AlAs₆BGaIn₃ [Cm]; GGA-PBEsol; conventional cell volume (Z = 2) 563.9 Å³; volume per atom 23.49 Å³
CuNiRu [P4mm]; GGA-PBEsol; conventional cell volume 70.83 Å³; number of formula units Z 2
Pt3PbSn5 [C2/c]; r²SCAN; conventional cell volume 834.8 Å³; number of formula units Z 4
dysprosium oxysulfide [P3̄m1]; r2SCAN+rVV10; conventional cell volume 80.85 Å³; number of atoms in the cell 5; volume per atom 16.17 Å³